Computed values

r2SCAN meta-GGA run on Au3Ge4 in C2/m finished: average net Bader charge per Au atom = -0.57 e, average net Bader charge per Ge atom = 0.43 e
r2SCAN meta-GGA run on WMo9 in P4/mmm finished: average net Bader charge per W atom = -0.10 e, average net Bader charge per Mo atom = 0.01 e